DFT results

At the r²SCAN+rVV10 level, NbSe₆V₂ (#162) shows a total spin moment of 3.1 μB per formula unit.
At the r2SCAN level, BaCo₂Sn₂ (#139) (remark: another spin order may be lower) shows a net moment of 1.30 μB/formula unit.
According to PBEsol+U, EuPbS2 (R-3m) (remark: another spin order may be lower) has a net moment m per formula unit of 7.0 μ_B.
According to LDA (VWN), Co₂Fe₂Ni (#160) (remark: another spin order may be lower) has a magnetic moment of 7.95 μB per formula unit.
At the r2SCAN level, Co₂IrSc₃Sn₃ (#189) shows a total magnetic moment of 0.00 μB/formula unit.
At the optB88-vdW level, HfZrVS6 (R3) (remark: another spin order may be lower) shows a total magnetic moment of 1.00 μB/formula unit.
At the r2SCAN level, Fe₂La₂N₅ (#123) shows a total spin moment of 0.00 μB per formula unit.
At the r2SCAN level, Ba3Al2Si2 (Immm) shows a total magnetic moment of 0.00 μB/formula unit.
According to PBEsol+U, Ga₃GdO₆ (#146) (remark: another spin order may be lower) has a magnetic moment per formula unit of 7.0 μB.
According to r²SCAN+rVV10, Ag₄Br₈Li₂Pb (#12) has a total spin moment of 0.00 μB per formula unit.
At the r²SCAN+rVV10 level, O₇Ru₂Zr (#52) shows a net magnetic moment of 0.00 μB/formula unit.
According to PBEsol, Pb2Th5O12 (I4/mmm) has a net moment per formula unit of 0.00 μB.
According to r2SCAN, HgLi₂ (#180) has a total magnetic moment of 0.00 μB/formula unit.
According to r²SCAN+rVV10, O₁₁P₂W₂ (#84) has a total magnetic moment per formula unit of 0.00 μB.
At the r²SCAN+rVV10 level, As₂Cs₅Pd (#194) shows a total spin moment of 0.99 μB/formula unit.
At the r2SCAN level, OPYZn (#166) shows a total magnetic moment of 0.00 μB/formula unit.